LaAg2Sn2 (space group P4/nmm)
functional: DFT-r2SCAN
interband ε2 (0.5 eV): 50
interband ε2 (0.75 eV): 26
interband ε2 (1 eV): 23
interband ε2 (1.25 eV): 25
interband ε2 (1.5 eV): 23
interband ε2 (2 eV): 19

Sr2Sc2Ge2O (space group I4/mmm)
functional: DFT-r2SCAN
interband ε2 (3 eV): 10
interband ε2 (5 eV): 5.0

HfNb2Mo3 (space group P4/mmm)
functional: DFT-r2SCAN
interband ε2 (0.5 eV): 94
interband ε2 (0.75 eV): 53
interband ε2 (1 eV): 40
interband ε2 (1.25 eV): 29
interband ε2 (1.5 eV): 18
interband ε2 (2 eV): 18

La2RhIr (space group Amm2)
functional: DFT-r2SCAN
interband ε2 (3 eV): 18
interband ε2 (5 eV): 8.8

YCu2In (space group P63/mmc)
functional: DFT-r2SCAN
interband ε2 (0.5 eV): 70
interband ε2 (0.75 eV): 34
interband ε2 (1 eV): 21
interband ε2 (1.25 eV): 16
interband ε2 (1.5 eV): 14
interband ε2 (2 eV): 9.9

NbWMo2 (space group F-43m)
functional: DFT-r2SCAN
interband ε2 (0.5 eV): 58
interband ε2 (0.75 eV): 35
interband ε2 (1 eV): 39
interband ε2 (1.25 eV): 35
interband ε2 (1.5 eV): 34
interband ε2 (2 eV): 25

Sr2Al2Br (space group R-3m)
functional: r2SCAN+rVV10
interband ε2 (0.5 eV): 4.7
interband ε2 (0.75 eV): 3.5
interband ε2 (1 eV): 3.0
interband ε2 (1.25 eV): 9.7
interband ε2 (1.5 eV): 12
interband ε2 (2 eV): 13

Ge5Te6 (space group R-3m)
functional: r2SCAN+rVV10
interband ε2 (3 eV): 21
interband ε2 (5 eV): 4.5